tetragonal Nd2Bi [I4/mmm, #139]
functional: r²SCAN+rVV10
net spin magnetic moment with spin-orbit coupling, excluding 4f moments: 0.91 μB per formula unit